Calculated properties

With r2SCAN+rVV10, we obtain for PbCdInCl5 in C2/c a mean Bader atomic volume of lead of 24.4 Å^3, a mean Bader atomic volume of cadmium of 20.1 Å^3, a mean Bader atomic volume of indium of 32.6 Å^3 and a mean Bader atomic volume of chlorine of 34.2 Å^3.
Calculations on a phosphorus atom occupying a carbon lattice site (PC) (next to 1 Mo and 3 Si) in WMoSi3C5 in R3m (1 in every 20 substituted) with r2SCAN+SOC (remark: doubtful: the average over energy may be far from the value at the Fermi level itself, and can even change the other way) yield a density of states within about 0.4 eV of the Fermi energy of 0.351 states/eV per atom.
With r2SCAN+U shifted to the HSE06 gap, we obtain for V(SO4)2 in P1 a computed absorption onset energy minus bandgap of 0.05 eV, a direct absorption onset at α = 10 μm⁻¹ of 3.31 eV, a direct contribution to the absorption coefficient at 589 nm of 0.00 per μm and an ideal solar cell efficiency for a 0.5 μm thick absorber with direct absorption only of 12.7 %.
Calculations on S vacancy in Mg2HgZnS4 in I-42m (in the growth that favours it most) with r2SCAN with HSE06 band edges (remark: further charges may be stable) yield an energy of formation for net charge +2 with the electron chemical potential at the VBM of -0.41 eV, an energy of formation for net charge +1 with the electron chemical potential at the VBM of 1.38 eV and an energy of formation for net charge 0 with the electron chemical potential at the VBM of 2.15 eV.
Calculations on Sr3PdZn3 in C2/m with DFT (r2SCAN) yield a partial DOS of Sr 4d states at E_F per eV and Sr atom of 0.74, a partial DOS of Pd 4d states at E_F per eV and Pd atom of 0.12 and a partial DOS of Zn 3d states at E_F per eV and Zn atom of 0.005.
With r2SCAN+rVV10, we obtain for amorphous Si-H-N-C (24 at.% H, 15 at.% N and 12 at.% C, balance Si, 2.322 g/cc) (remark: a learned potential made the glass) a harmonic specific heat at 500 K of 1.06 J/g·K and a harmonic specific heat at 600 K of 1.13 J/g·K.
With r2SCAN+rVV10, we obtain for Cr9Te in P-3m1 a net spin moment of 0.0 μB per atom.
Calculations on TaSi2C3 in P3m1 (ε_[0001] = +1%, uniaxial) with DFT-PBEsol yield a density of states within about 0.2 eV of the Fermi energy of 0.418 states/eV per atom, an E_strain of 1.468 meV atom⁻¹ and a stress along the uniaxial loading direction (positive for tension) of 3.936 GPa.
Calculations on YGe3 in Cmcm (+1% uniaxial strain along [010]) with DFT (r2SCAN) yield a density of states within about 0.2 eV of the Fermi energy of 0.286 states/eV per atom, an E_strain of 0.827 meV atom⁻¹ and a stress along the uniaxial loading direction (positive for tension) of 1.250 GPa.
With r2SCAN+rVV10 shifted to the HSE06 gap, we obtain for C2H4LiN5O6 in C2/c a n(0) of 1.75, an ε_inf of 3.06, a refractive index at 589 nm of 1.81, an optical anisotropy Δn in the long-wavelength limit of 0.438, a refractive-index anisotropy at 589 nm of 0.507 and an Abbe's number of 17.
With DFT (r2SCAN), we obtain for Cu15Au4Ge in P4/mmm a partial DOS of Cu 3d states at E_F per eV and Cu atom of 0.11, a partial DOS of Au 5d states at E_F per eV and Au atom of 0.088, a partial DOS of Ge 4s states at E_F per eV and Ge atom of 0.12 and a partial DOS of Ge 4p states at E_F per eV and Ge atom of 0.61.
With DFT (r2SCAN), we obtain for Ni8As2P in C2/m a bulk modulus B of 193 GPa.